{"compound": "Mn2TlAsSe", "space_group": "I4mm", "method": "r²SCAN", "total spin moment [μB per formula unit]": 0.00}
{"compound": "TaVH4", "space_group": "I41/amd", "method": "r²SCAN", "total spin moment [μB per formula unit]": 0.00}
{"compound": "Pd6In5", "space_group": "P3m1", "method": "r²SCAN", "total spin moment [μB per formula unit]": 0.00}
{"compound": "CuInF4", "space_group": "R-3m", "method": "vdW-DF-cx", "total spin moment [μB per formula unit]": 0.15}
{"compound": "BaCa2YPt", "space_group": "P4/mmm", "method": "r²SCAN", "total spin moment [μB per formula unit]": 0.23}
{"compound": "CrO(PO4)", "space_group": "P4/n", "method": "r²SCAN+rVV10", "total spin moment [μB per formula unit]": 1.00}
{"compound": "GdZrIr2H4", "space_group": "Amm2", "method": "r²SCAN", "remark": "the magnetic order is undecided", "total spin moment [μB per formula unit]": 0.00}
{"compound": "GeCr2SiTe6", "space_group": "R3", "method": "r²SCAN", "remark": "another spin order may be lower", "total spin moment [μB per formula unit]": 6.0}
{"compound": "Ce3PdPt2Sn3", "space_group": "P-62m", "method": "r²SCAN", "total spin moment [μB per formula unit]": 3.18}
{"compound": "LiPtAl2", "space_group": "Fm-3m", "method": "GGA-PBEsol", "total spin moment [μB per formula unit]": 0.00}
{"compound": "La3Zn3As3N2", "space_group": "Pmmn", "method": "r²SCAN+rVV10", "total spin moment [μB per formula unit]": 0.00}
{"compound": "InCrSe2", "space_group": "R3m", "method": "r²SCAN", "total spin moment [μB per formula unit]": 3.03}
{"compound": "Bi2MoO6", "space_group": "I-42m", "method": "r²SCAN", "total spin moment [μB per formula unit]": 0.00}
{"compound": "Ba3Ca4Ge13", "space_group": "P21/m", "method": "r²SCAN", "total spin moment [μB per formula unit]": 0.00}
{"compound": "ZrVI6", "space_group": "P-31m", "method": "PBEsol0", "remark": "not the ground state", "total spin moment [μB per formula unit]": 3.00}
{"compound": "Cs2ThI3Cl3", "space_group": "Pmn21", "method": "r²SCAN", "total spin moment [μB per formula unit]": 0.00}
{"compound": "ZrNb2O6F2", "space_group": "Cmm2", "method": "r²SCAN", "total spin moment [μB per formula unit]": 0.00}
{"compound": "InMnHfF7", "space_group": "Cmcm", "method": "PBE+U", "remark": "another spin order may be lower", "total spin moment [μB per formula unit]": 5.0}
{"compound": "LiCr2IO6", "space_group": "R3", "method": "GGA-PBEsol", "remark": "another spin order may be lower", "total spin moment [μB per formula unit]": 6.0}
{"compound": "SnGeTe2", "space_group": "Pm", "method": "r²SCAN+rVV10", "total spin moment [μB per formula unit]": 0.00}
{"compound": "rhombohedral LaAlO3", "space_group": "R-3c", "method": "r²SCAN", "total spin moment [μB per formula unit]": 0.00}
{"compound": "Cu4O3", "space_group": "I41/amd", "method": "r²SCAN", "total spin moment [μB per formula unit]": 0.00}
{"compound": "YFeTeO6", "space_group": "P-31c", "method": "r²SCAN+U", "total spin moment [μB per formula unit]": 0.00}
{"compound": "LiSr2HgSnBi", "space_group": "P3m1", "method": "r²SCAN", "total spin moment [μB per formula unit]": 0.00}
{"compound": "MgCd3Sb8", "space_group": "C222", "method": "r²SCAN+rVV10", "total spin moment [μB per formula unit]": 0.00}
{"compound": "Ba2Cu2Al", "space_group": "R-3m", "method": "r²SCAN", "remark": "the magnetic order is undecided", "total spin moment [μB per formula unit]": 0.33}
{"compound": "Ba2MnInS5", "space_group": "Cmc21", "method": "r²SCAN+rVV10", "total spin moment [μB per formula unit]": 0.00}
{"compound": "AgCrTe2", "space_group": "R3m", "method": "r²SCAN+rVV10", "total spin moment [μB per formula unit]": 0.00}
{"compound": "trilithium heptaphosphide (Li3P7)", "space_group": "R3c", "method": "r²SCAN", "total spin moment [μB per formula unit]": 0.00}
{"compound": "CrFeCoGa", "space_group": "F-43m", "method": "GGA-PBEsol", "total spin moment [μB per formula unit]": 2.01}
{"compound": "Cs2LiInF6", "space_group": "Fm-3m", "method": "HSE", "total spin moment [μB per formula unit]": 0.00}
{"compound": "Nd2Ni2GeSi", "space_group": "P-6m2", "method": "GGA-PBEsol", "remark": "another spin order may be lower", "total spin moment [μB per formula unit]": 6.06}